| formula | space group | system | theory | remark | maximum zone-center phonon frequency (no LO-TO splitting) [1/cm] |
|---|---|---|---|---|---|
| Al4S4TeSe | Cm | -1.5% biaxial strain in the (100) plane | rVV10 | without LO-TO splitting | 478 |
| cubic RuRhGaGe | F-43m, cubic | - | AM05 | without LO-TO splitting | 211 |
| tetragonal Ti2Cd | I4/mmm, tetragonal | lattice fixed to that of Ti2Ir | HSE06 | without LO-TO splitting | 370 |
| rhombohedral Mn3PO7 | R3m, rhombohedral | - | SevenNet-0 (machine-learned potential) | without LO-TO splitting | 927 |
| tetragonal LiBaAgHfS4 | P-42c, tetragonal | - | MACE-MPA-0 (machine-learned potential) | without LO-TO splitting | 358 |
| hexagonal InSnSb | P63mc, hexagonal | ε_[0001] = +1.2%, uniaxial | r²SCAN | without LO-TO splitting | 136 |
| triclinic CrSn2F6 | P-1, triclinic | - | r2SCAN+U+rVV10 | without LO-TO splitting | 477 |
| Ba2FeSbO6 | Fm-3m | - | r2SCAN+U | without LO-TO splitting | 707 |
| Ti3PtZn2 | P4mm | - | GGA-PBEsol | without LO-TO splitting | 291 |
| tetragonal Cs2MgH4 | I4/mmm, tetragonal | - | r²SCAN | without LO-TO splitting | 1060 |
| α-NbPd3 | - | - | PET-MAD-S 1.6 (machine-learned potential) | without LO-TO splitting | 205 |
| monoclinic PtSnS4 | P2/m, monoclinic | - | r2SCAN+rVV10 | without LO-TO splitting | 342 |
| hexagonal La3Rh2NiSn3 | P-62m, hexagonal | - | PET-OMat-S (machine-learned potential) | without LO-TO splitting | 186 |
| tetragonal NaBeP | P4/nmm, tetragonal | - | GGA-PBEsol | without LO-TO splitting | 593 |
| K2LiBO3 | C2 | - | r²SCAN | without LO-TO splitting | 1283 |
| tetragonal KRb3Ag4Se4 | I4mm, tetragonal | +1.8% shear, axes [001] and [110] | GGA-PBEsol | without LO-TO splitting | 145 |
| Ge3Sb2O9 | P63/m | - | r2SCAN+rVV10 | without LO-TO splitting | 909 |
| monoclinic Mn2VO9 | P21, monoclinic | - | r2SCAN+U+rVV10 | without LO-TO splitting | 1077 |
| Hf4IrRhCo2 | Amm2 | - | MACE-MPA-0 (machine-learned potential) | without LO-TO splitting | 171 |
| monoclinic NaNO | P21/c, monoclinic | - | r²SCAN | without LO-TO splitting | 1367 |
| tetragonal NaLaGeO4 | P4/nmm, tetragonal | - | PET-OMat-S (machine-learned potential) | without LO-TO splitting | 799 |
| tetragonal SrAuSeF | P4/nmm, tetragonal | - | r²SCAN | without LO-TO splitting | 285 |
| rhombohedral Pt2NiGe4 | R-3m, rhombohedral | - | GGA-PBEsol | without LO-TO splitting | 280 |
| tetragonal BaAuF4 | I4/mcm, tetragonal | - | r²SCAN | without LO-TO splitting | 459 |